When Ca₂Pt₄Zn₅ (Fmmm) is calculated with DFT-r2SCAN, the states at the Fermi level per eV per atom of its element (Ca 3d) is 0.23, the states at the Fermi level per eV per atom of its element (Pt 5d) is 0.11 and the states at the Fermi level per eV per atom of its element (Zn 3d) is 0.008.
When MgS₈Sc₆ (Fm3̄m) is calculated with DFT-r2SCAN, the states at the Fermi level per eV per atom of its element (Sc 3d) is 0.64 and the states at the Fermi level per eV per atom of its element (S 3p) is 0.049.
We ran DFT-r2SCAN on TiRuPtZn (F-43m) and found that its states at the Fermi level per eV per atom of its element (Ti 3d) is 0.098, its states at the Fermi level per eV per atom of its element (Ru 4d) is 0.15, its states at the Fermi level per eV per atom of its element (Pt 5d) is 0.070 and its states at the Fermi level per eV per atom of its element (Zn 3d) is 0.002.
When Ag₂AlMg₂Zn₅ (P4/mbm) is calculated with DFT-r2SCAN, the states at the Fermi level per eV per atom of its element (Ag 4d) is 0.027, the states at the Fermi level per eV per atom of its element (Zn 3d) is 0.006 and the states at the Fermi level per eV per atom of its element (Al 3p) is 0.31.
We ran DFT-r2SCAN on Cu₂IrSr (R3̄m) and found that its states at the Fermi level per eV per atom of its element (Sr 4d) is 0.18, its states at the Fermi level per eV per atom of its element (Ir 5d) is 0.85 and its states at the Fermi level per eV per atom of its element (Cu 3d) is 0.24.
When GaLa₅Rh₂ (I4/mcm) is calculated with DFT-r2SCAN, the states at the Fermi level per eV per atom of its element (La 5d) is 0.95, the states at the Fermi level per eV per atom of its element (La 4f) is 0.11, the states at the Fermi level per eV per atom of its element (Rh 4d) is 0.27, the states at the Fermi level per eV per atom of its element (Ga 4s) is 0.028 and the states at the Fermi level per eV per atom of its element (Ga 4p) is 0.69.
When Mg₂RuSc₂ (I4/mmm) is calculated with DFT-r2SCAN, the states at the Fermi level per eV per atom of its element (Sc 3d) is 0.43 and the states at the Fermi level per eV per atom of its element (Ru 4d) is 0.31.
When Pd₈TaV₂ (C2/m) is calculated with DFT-r2SCAN, the states at the Fermi level per eV per atom of its element (Ta 5d) is 0.75, the states at the Fermi level per eV per atom of its element (V 3d) is 1.67 and the states at the Fermi level per eV per atom of its element (Pd 4d) is 0.33.
We ran DFT-r2SCAN on Ca₂GeIn₂Sr (Cmcm) and found that its states at the Fermi level per eV per atom of its element (Sr 4d) is 0.28, its states at the Fermi level per eV per atom of its element (Ca 3d) is 0.28, its states at the Fermi level per eV per atom of its element (In 5s) is 0.019, its states at the Fermi level per eV per atom of its element (In 5p) is 0.48, its states at the Fermi level per eV per atom of its element (Ge 4s) is 0.002 and its states at the Fermi level per eV per atom of its element (Ge 4p) is 0.21.
When C₆Mn₂₁W₂ (Fm3̄m) is calculated with DFT-r2SCAN, the states at the Fermi level per eV per atom of its element (W 5d) is 0.29, the states at the Fermi level per eV per atom of its element (Mn 3d) is 0.47 and the states at the Fermi level per eV per atom of its element (C 2p) is 0.078.
We ran DFT-r2SCAN on BHf₂Sb (P6₃/mmc) and found that its states at the Fermi level per eV per atom of its element (Hf 5d) is 0.61, its states at the Fermi level per eV per atom of its element (B 2p) is 0.11, its states at the Fermi level per eV per atom of its element (Sb 5s) is 0.010 and its states at the Fermi level per eV per atom of its element (Sb 5p) is 0.42.
When CrFe₄Mo (F4̄3m) is calculated with DFT-r2SCAN, the states at the Fermi level per eV per atom of its element (Mo 4d) is 0.55, the states at the Fermi level per eV per atom of its element (Cr 3d) is 0.59 and the states at the Fermi level per eV per atom of its element (Fe 3d) is 0.47.
We ran DFT-r2SCAN on Ba₂InSn₆ (P3̄m1) and found that its states at the Fermi level per eV per atom of its element (Ba 5d) is 0.33, its states at the Fermi level per eV per atom of its element (In 5s) is 0.13, its states at the Fermi level per eV per atom of its element (In 5p) is 0.25, its states at the Fermi level per eV per atom of its element (Sn 5s) is 0.050 and its states at the Fermi level per eV per atom of its element (Sn 5p) is 0.36.
When CrPd₉Zn₂ (P4/mmm) is calculated with DFT-r2SCAN, the states at the Fermi level per eV per atom of its element (Cr 3d) is 1.30, the states at the Fermi level per eV per atom of its element (Pd 4d) is 1.08 and the states at the Fermi level per eV per atom of its element (Zn 3d) is 0.009.
When YIrSn3 (I4mm) is calculated with DFT-r2SCAN, the states at the Fermi level per eV per atom of its element (Y 4d) is 0.33, the states at the Fermi level per eV per atom of its element (Ir 5d) is 0.27, the states at the Fermi level per eV per atom of its element (Sn 5s) is 0.040 and the states at the Fermi level per eV per atom of its element (Sn 5p) is 0.18.
When Y2AuSe (Cmcm) is calculated with DFT-r2SCAN, the states at the Fermi level per eV per atom of its element (Y 4d) is 0.71, the states at the Fermi level per eV per atom of its element (Au 5d) is 0.065 and the states at the Fermi level per eV per atom of its element (Se 4p) is 0.057.
When AuIr₂Zn₃Zr₃ (P6̄2m) is calculated with DFT-r2SCAN, the states at the Fermi level per eV per atom of its element (Zr 4d) is 0.80, the states at the Fermi level per eV per atom of its element (Ir 5d) is 0.36, the states at the Fermi level per eV per atom of its element (Au 5d) is 0.048 and the states at the Fermi level per eV per atom of its element (Zn 3d) is 0.009.
We ran DFT-r2SCAN on Fe4Pt5Al (P4/mmm) and found that its states at the Fermi level per eV per atom of its element (Fe 3d) is 0.75, its states at the Fermi level per eV per atom of its element (Pt 5d) is 0.19 and its states at the Fermi level per eV per atom of its element (Al 3p) is 0.16.
We ran DFT-r2SCAN on Au₂GeMg₄ (R3̄m) and found that its states at the Fermi level per eV per atom of its element (Au 5d) is 0.029, its states at the Fermi level per eV per atom of its element (Ge 4s) is 0.052 and its states at the Fermi level per eV per atom of its element (Ge 4p) is 0.27.
When BNRuY (P4/nmm) is calculated with DFT-r2SCAN, the states at the Fermi level per eV per atom of its element (Y 4d) is 0.15, the states at the Fermi level per eV per atom of its element (Ru 4d) is 0.83, the states at the Fermi level per eV per atom of its element (B 2p) is 0.19 and the states at the Fermi level per eV per atom of its element (N 2p) is 0.064.
We ran DFT-r2SCAN on VMo2B2 (Cmmm) and found that its states at the Fermi level per eV per atom of its element (V 3d) is 0.97, its states at the Fermi level per eV per atom of its element (Mo 4d) is 0.46 and its states at the Fermi level per eV per atom of its element (B 2p) is 0.067.
When AgFe₂Sc₆ (Immm) is calculated with DFT-r2SCAN, the states at the Fermi level per eV per atom of its element (Sc 3d) is 1.01, the states at the Fermi level per eV per atom of its element (Fe 3d) is 0.74 and the states at the Fermi level per eV per atom of its element (Ag 4d) is 0.056.
When IrPtZn₅ (P4/mmm) is calculated with DFT-r2SCAN, the states at the Fermi level per eV per atom of its element (Ir 5d) is 0.40, the states at the Fermi level per eV per atom of its element (Pt 5d) is 0.16 and the states at the Fermi level per eV per atom of its element (Zn 3d) is 0.010.
We ran DFT-r2SCAN on Pd4PtCu3 (Pmma) and found that its states at the Fermi level per eV per atom of its element (Pd 4d) is 0.80, its states at the Fermi level per eV per atom of its element (Pt 5d) is 1.07 and its states at the Fermi level per eV per atom of its element (Cu 3d) is 0.18.
We ran DFT-r2SCAN on Ca3Pd2In3Ge (P-62m) and found that its states at the Fermi level per eV per atom of its element (Ca 3d) is 0.26, its states at the Fermi level per eV per atom of its element (Pd 4d) is 0.11, its states at the Fermi level per eV per atom of its element (In 5s) is 0.050, its states at the Fermi level per eV per atom of its element (In 5p) is 0.31, its states at the Fermi level per eV per atom of its element (Ge 4s) is 0.040 and its states at the Fermi level per eV per atom of its element (Ge 4p) is 0.20.
We ran DFT-r2SCAN on LaMnRuC2 (I-4m2) and found that its states at the Fermi level per eV per atom of its element (La 5d) is 0.49, its states at the Fermi level per eV per atom of its element (La 4f) is 0.12, its states at the Fermi level per eV per atom of its element (Mn 3d) is 0.63, its states at the Fermi level per eV per atom of its element (Ru 4d) is 0.47 and its states at the Fermi level per eV per atom of its element (C 2p) is 0.19.
We ran DFT-r2SCAN on Au₇Cu₂Pd₂ (Immm) and found that its states at the Fermi level per eV per atom of its element (Pd 4d) is 0.35, its states at the Fermi level per eV per atom of its element (Cu 3d) is 0.11 and its states at the Fermi level per eV per atom of its element (Au 5d) is 0.091.
We ran DFT-r2SCAN on Au₄Si₂Sn₂Y₃ (Immm) and found that its states at the Fermi level per eV per atom of its element (Y 4d) is 0.53, its states at the Fermi level per eV per atom of its element (Au 5d) is 0.071, its states at the Fermi level per eV per atom of its element (Sn 5s) is 0.025, its states at the Fermi level per eV per atom of its element (Sn 5p) is 0.24 and its states at the Fermi level per eV per atom of its element (Si 3p) is 0.093.
We ran DFT-r2SCAN on Co₄IrTi (F4̄3m) and found that its states at the Fermi level per eV per atom of its element (Ti 3d) is 0.95, its states at the Fermi level per eV per atom of its element (Co 3d) is 0.58 and its states at the Fermi level per eV per atom of its element (Ir 5d) is 0.34.
When In₄TiZr₅ (P4/mmm) is calculated with DFT-r2SCAN, the states at the Fermi level per eV per atom of its element (Zr 4d) is 1.15, the states at the Fermi level per eV per atom of its element (Ti 3d) is 1.07, the states at the Fermi level per eV per atom of its element (In 5s) is 0.023 and the states at the Fermi level per eV per atom of its element (In 5p) is 0.27.
We ran DFT-r2SCAN on Ba₄PdSn (C2/c) and found that its states at the Fermi level per eV per atom of its element (Ba 5d) is 0.71, its states at the Fermi level per eV per atom of its element (Pd 4d) is 0.048, its states at the Fermi level per eV per atom of its element (Sn 5s) is 0.016 and its states at the Fermi level per eV per atom of its element (Sn 5p) is 0.31.
We ran DFT-r2SCAN on BiPd₃Sr₂ (R3̄m) and found that its states at the Fermi level per eV per atom of its element (Sr 4d) is 0.28, its states at the Fermi level per eV per atom of its element (Pd 4d) is 0.21, its states at the Fermi level per eV per atom of its element (Bi 6s) is 0.095 and its states at the Fermi level per eV per atom of its element (Bi 6p) is 0.29.